- V5C3P2 (R-3m): SOGGA unit cell volume (hexagonal axes) 308.5 Å³, number of atoms in the cell 30
- CeGdS2 (R-3m): r2SCAN volume of the conventional unit cell (hexagonal axes) 276.8 Å³, number of atoms in the cell 12
- CsB3H3 (Fm-3m): PBEsol unit cell volume 838.6 Å³, number of formula units Z 8
- ZnIn2F4 (P21/m): r2SCAN+rVV10 volume of the unit cell (Z = 2) 230.3 Å³
- LiYCu2P2 (P-3m1): r2SCAN conventional cell volume 89.82 Å³, number of atoms in the cell 6
- Fe11CuAl22 (P4/mmm): r2SCAN cell volume V 428.4 Å³, number of formula units Z 1
- MgLaPt2Zn2 (P-3m1): HSE06 unit cell volume 116.6 Å³, number of formula units Z 1
- Ge2N2O (Cmc21): SevenNet-0 (machine-learned potential) unit cell volume (Z = 4) 286.1 Å³
- lithium gadolinium tetraphosphate (LiGdP4O12) (C2/c): r2SCAN volume of the unit cell (Z = 4) 897.8 Å³, volume per atom 12.47 Å³
- NbOCl2 (C2/m): rev-vdW-DF2 volume of the conventional unit cell 320.9 Å³, number of formula units Z 4
- Rh2CuAl3 (P4/mmm): PET-OMAD-S (machine-learned potential) volume of the conventional unit cell (6 atoms) 78.18 Å³, volume per atom 13.03 Å³
- titania-II: r2SCAN+D3(BJ)-ATM cell volume V 121.9 Å³, number of atoms in the cell 12
- Hf5C4O (R-3m): PBEsol unit-cell volume (hexagonal axes, Z = 3) 365.0 Å³
- CoPt4Ni (P4/mmm): PBEsol volume of the conventional unit cell (Z = 1) 81.77 Å³
- Hg2SSe (P3m1): MACE-MPA-0 (machine-learned potential) unit cell volume 116.3 Å³, number of formula units Z 1, volume per atom 29.06 Å³
- CdHg2S3 (Cc): SOGGA11 cell volume V 683.6 Å³, number of atoms in the cell 24
- LiBeSb (P63mc): PW91 unit cell volume (6 atoms) 102.1 Å³
- Ba2Bi2Se2S3 (Amm2): r2SCAN+rVV10 conventional cell volume (18 atoms) 532.8 Å³
- CdFe6In6SnO21 (P63/m): r2SCAN+U volume of the unit cell 842.8 Å³, number of formula units Z 2
- YSb24As7S48 (Cm): r2SCAN+D4 volume of the unit cell (160 atoms) 3872 Å³
- BaSrCu2O3 (P-1): HSE06 volume of the unit cell 279.8 Å³, number of formula units Z 2
- Si2CGe (P-4m2): r2SCAN cell volume (Z = 1) 60.34 Å³, volume per atom 15.08 Å³
- Ba2MnSi3 (Fmmm): r2SCAN cell volume 1279 Å³, number of formula units Z 8
- Be4Po3Se (Pmn21): HSE06+D3 unit cell volume (Z = 2) 345.3 Å³, volume per atom 21.58 Å³